crystal; space group; case; method; formation energy [eV]
LiFePb2O6; R3, rhombohedral; neutral v(Pb) center (site 2 of 2), 40-atom cell, from the pure elements; DFT-PBEsol; 3.50